Calculated properties

r2SCAN shifted to the HSE06 gap predicts that Sr$_2$CaMoO$_6$ (space group Fm$\bar{3}$m) has an onset of direct absorption at 10 per μm of 4.02 eV, a direct absorption at 589 nm of 0.00 per μm and an efficiency of an ideal solar cell 0.5 μm thick by direct absorption of 0.4 %. r2SCAN+rVV10 shifted to the HSE06 gap gives Fr$_2$RbAmCl$_6$ (space group Fm$\bar{3}$m) an onset of direct absorption at 10 per μm of 6.82 eV, a direct absorption at 589 nm of 0.00 per μm and an efficiency of an ideal solar cell 0.5 μm thick by direct absorption of 0.6 %. r2SCAN shifted to the HSE06 gap predicts that InTaF$_6$ (space group Fm$\bar{3}$m) has an onset of direct absorption at 10 per μm of 6.27 eV, a direct absorption at 589 nm of 0.00 per μm and an efficiency of an ideal solar cell 0.5 μm thick by direct absorption of 0.0 %. r2SCAN shifted to the HSE06 gap gives Na$_4$SrHg$_3$F$_{12}$ (space group Im$\bar{3}$) an onset of direct absorption at 10 per μm of 5.67 eV, a direct absorption at 589 nm of 0.00 per μm and an efficiency of an ideal solar cell 0.5 μm thick by direct absorption of 0.0 %.